r2SCAN+rVV10 predicts that cubic CdTb₂Te₄ in No. 227 has a cell volume (56 atoms) of 1973 Å³.

DFT (r2SCAN) predicts that rhombohedral CuPtBa₂ in No. 160 has a cell volume (hexagonal axes, 12 atoms) of 442.7 Å³.

DFT (r2SCAN) gives tetragonal Bi₃Pd₁₂Cr in No. 123 a cell volume (16 atoms) of 266.1 Å³.

DFT (PBEsol) gives orthorhombic NbAlO₄ in No. 65 a cell volume (Z = 2) of 123.6 Å³ and a volume per atom of 10.30 Å³.

SevenNet-l3i5 (machine-learned potential) gives rhombohedral CdGeTi₂O₆ in No. 146 a cell volume (hexagonal axes) of 385.6 Å³ and a number of atoms in the cell of 30.

DFT (r2SCAN) gives cubic Cu₃La₃P₄ in No. 220 a cell volume of 789.2 Å³, a number of atoms in the cell of 40 and a volume per atom of 19.73 Å³.

DFT (r2SCAN) gives tetragonal Al₃Pd₂Nb in No. 123 a cell volume (6 atoms) of 90.07 Å³.

r2SCAN+rVV10 gives monoclinic Pu₂MgKCl₈ in No. 10 a cell volume of 341.5 Å³, a number of formula units Z of 1 and a volume per atom of 28.46 Å³.

PET-MAD-S 1.6 (machine-learned potential) gives monoclinic Al₂Ga₂AsSb₃ in No. 8 a cell volume of 439.8 Å³ and a number of formula units Z of 2.

DFT (r2SCAN) gives tetragonal Al₁₆CoFe₃Nb₃Sc in No. 99 a cell volume of 355.9 Å³, a number of atoms in the cell of 24 and a volume per atom of 14.83 Å³.

DFT (PBEsol) gives Ti3Au4Al in I4/mmm a cell volume (Z = 2) of 263.2 Å³ and a volume per atom of 16.45 Å³.

r2SCAN-L gives trigonal NbTaN in No. 157 a cell volume (9 atoms) of 121.3 Å³.

DFT (PBEsol) predicts that MnAuTe4 in P2/m has a cell volume (Z = 1) of 152.8 Å³.

r2SCAN+rVV10 predicts that monoclinic TbLa₂Cs₃S₆ in No. 12 has a cell volume (Z = 2) of 746.9 Å³.

GFN1-xTB (tight binding) predicts that TaSi4C5 in R3m has a cell volume (hexagonal axes, 30 atoms) of 353.9 Å³.

revPBE gives rutile IrO₂ a cell volume (Z = 2) of 65.81 Å³ and a volume per atom of 10.97 Å³.

GFN1-xTB (tight binding) gives nevskite (BiSe) in P-3m1 a cell volume (Z = 6) of 320.7 Å³.

PET-MAD-S 1.6+D3(BJ) (machine-learned potential) predicts that trigonal ZnCdS₂ in No. 156 has a cell volume (4 atoms) of 88.06 Å³.

optB88-vdW gives rhombohedral Al₂ScTe₄ in No. 166 a cell volume (hexagonal axes, Z = 3) of 659.2 Å³.

rVV10 predicts that C16H10HgN4S4 in C2 (remark: doubtful: the cell isn't fully relaxed) has a cell volume of 858.5 Å³, a number of formula units Z of 2 and a volume per atom of 12.26 Å³.

DFT (r2SCAN) predicts that rhombohedral Au₃Ba in No. 166 has a cell volume (hexagonal axes) of 315.2 Å³ and a number of atoms in the cell of 12.

MACE-MPA-0 (machine-learned potential) predicts that trigonal CdLiNaO₂ in No. 156 has a cell volume of 64.74 Å³ and a number of formula units Z of 1.

DFT (PBEsol) predicts that tetragonal Au₂Pd₅Te in No. 139 has a cell volume (16 atoms) of 254.5 Å³ and a volume per atom of 15.91 Å³.

DFT (r2SCAN) predicts that orthorhombic Cu₃LaBa₂O₇ has a cell volume (Z = 1) of 178.8 Å³.